r2SCAN+rVV10 predicts that amorphous Ba0.39Al0.33Si0.18B0.1O0.787N0.405 (remark: a learned potential made the glass) has a harmonic lattice specific heat CV at 100 K of 0.201 kJ/(kg K), a harmonic lattice specific heat CV at 150 K of 0.281 kJ/(kg K), a harmonic lattice specific heat CV at 200 K of 0.346 kJ/(kg K), a harmonic lattice specific heat CV at 250 K of 0.397 kJ/(kg K), a harmonic lattice specific heat CV at 300 K of 0.438 kJ/(kg K) and a harmonic lattice specific heat CV at 400 K of 0.496 kJ/(kg K).

r2SCAN predicts that Pd7Al2Sn (I4/mmm) has a 4d-projected local density of states at the Fermi level per eV per palladium atom of 0.15, a 3p-projected local density of states at the Fermi level per eV per aluminum atom of 0.25, a 5s-projected local density of states at the Fermi level per eV per tin atom of 0.064 and a 5p-projected local density of states at the Fermi level per eV per tin atom of 0.39.

r2SCAN gives Ti3Co2Si3 (Cmcm) (+2.4% uniaxial strain along [010]) a longest center-to-vertex distance in the Co coordination polyhedron of 2.330 Å and a mean lateral strain ε_lat of -0.683 %.

SCAN+rVV10 gives LaPdGa (P-6m2) a ΔHf of -0.94 eV atom⁻¹.